First-principles data

formula  space group  theory  result
Bi2CoMnO6  C2/c  r2SCAN+U  spin-spiral energy gain over the lowest collinear state 0.0 meV per magnetic atom; share of the cost of twisting the spins removed by exchange frustration 45 %; angle away from parallel or antiparallel alignment for the spiral's nearest rotating spins 0.00 °; spin-spiral twist rate q 0 ° per nm
DyMo2Fe10  Immm  r2SCAN  spin-spiral energy gain over the lowest collinear state 0.0 meV per magnetic atom; angle away from parallel or antiparallel alignment for the spiral's nearest rotating spins 0.00 °; spin-spiral twist rate q 0 ° per nm